First-principles data

DFT-PBEsol run on SnGeN2 [Ima2], (010) surface, 7.7 Å film finished: mean nearest-neighbour distance = 1.914 Å, geometric slab thickness excluding atomic radii = 5.908 Å, shortest interatomic distance d_min = 1.756 Å
DFT-PBEsol run on tetragonal H₂Hf, +1.6% biaxial strain parallel to (001), zero out-of-plane strain finished: mean nearest-neighbour distance = 2.054 Å, shortest H nearest-neighbour distance = 2.054 Å, maximum distance from H to its first-shell neighbors = 2.116 Å
DFT-PBEsol run on B1 CZr, shear strain of +2.25% between the [110] and [001] directions finished: mean nearest-neighbour distance = 2.334 Å, shortest Zr nearest-neighbour distance = 2.334 Å, maximum distance from Zr to its first-shell neighbors = 2.335 Å
DFT-PBEsol run on MgAu [Pm-3m], on the lattice of MgPd finished: mean nearest-neighbour distance = 2.724 Å, ⟨d⟩ from the Au site to its 8 NNs = 2.724 Å
DFT-PBEsol run on chalcopyrite AgGaSe₂ [I-42d], (1 1 0) surface plane, 8.4 Å thick film finished: mean nearest-neighbour distance = 2.432 Å, geometric slab thickness excluding atomic radii = 7.378 Å, shortest interatomic distance d_min = 2.325 Å
DFT-PBEsol run on Ge₃Ti [I4/mmm], constrained to the TiGa₃ lattice finished: mean nearest-neighbour distance = 2.648 Å, ⟨d⟩ from the Ge site to its 12 NNs = 2.793 Å
DFT-PBEsol run on CMo₂N₂Ta [P3m1], constrained to the TaNb₂CN₂ lattice finished: mean nearest-neighbour distance = 2.208 Å, ⟨d⟩ from the Mo site to its 6 NNs = 2.204 Å
DFT-PBEsol run on GaRu₂Ta [Fm-3m], constrained to the TaNi₂Ga lattice finished: mean nearest-neighbour distance = 2.558 Å, ⟨d⟩ from the Ru site to its 8 NNs = 2.558 Å
DFT-PBE run on Pb4SnS4Se [I4mm], (100) surface, 8.5 Å film finished: mean nearest-neighbour distance = 2.755 Å, geometric slab thickness excluding atomic radii = 7.128 Å, shortest interatomic distance d_min = 2.644 Å
DFT-PBE run on CdSTe₄Zn₄ [Imm2], (1 0 0) surface plane, 6.5 Å thick film finished: mean nearest-neighbour distance = 2.529 Å, geometric slab thickness excluding atomic radii = 4.739 Å, shortest interatomic distance d_min = 2.283 Å
DFT-PBE run on CdS [P6₃/mmc], (11-20) surface plane, 15.3 Å thick film finished: mean nearest-neighbour distance = 2.659 Å, geometric slab thickness excluding atomic radii = 14.15 Å, shortest interatomic distance d_min = 2.548 Å
DFT-PBEsol run on hexagonal Li₃P, +1.5% biaxial strain parallel to (11-20), zero out-of-plane strain finished: mean nearest-neighbour distance = 2.484 Å, shortest P nearest-neighbour distance = 2.438 Å, maximum distance from P to its first-shell neighbors = 2.784 Å